Computed values

dizinc titanate (Zn$_{2}$TiO$_{4}$) (Imma), p-type carriers / r2SCAN + spin-orbit coupling / Seebeck coefficient at 300 K and a carrier concentration of 1e+18 cm⁻³ 563 uV/K / Seebeck coefficient at 300 K and a carrier concentration of 1e+19 cm⁻³ 366 uV/K / Seebeck coefficient at 300 K and a carrier concentration of 1e+20 cm⁻³ 180 uV/K / Seebeck coefficient at 300 K and a carrier concentration of 1e+21 cm⁻³ 67 uV/K